Calculated properties

According to r2SCAN, SmIr₂P₂ (P3₁21) has a volume of 18.1 Å³ per atom.